Calculated properties

- ScHf2N3 [P-3m1]: PBEsol conventional cell volume 67.82 Å³, number of formula units Z 1
- Ag₄In [C2/m, monoclinic]: PET-MAD-S 1.6 (machine-learned potential) (remark: doubtful) conventional cell volume (Z = 2) 182.2 Å³
- triclinic disilver dimolybdate: r2SCAN0 conventional cell volume (22 atoms) 293.5 Å³
- CsBa₂TaNb₂O₈S₂ [P4/mmm, tetragonal]: PBE conventional cell volume (16 atoms) 286.6 Å³
- ZrTiPt [Imma]: r2SCAN conventional cell volume 214.4 Å³, number of formula units Z 4
- RuCoIr₂Si₈ [P2/m, monoclinic]: PET-OMat-S (machine-learned potential) conventional cell volume 179.1 Å³, number of atoms in the cell 12, volume per atom 14.92 Å³
- HfZr3Pd2 [P4mm]: LDA conventional cell volume (6 atoms) 112.7 Å³
- Ba₂FeRuO₆ [Fm-3m, cubic]: r2SCAN conventional cell volume (40 atoms) 516.0 Å³, volume per atom 12.90 Å³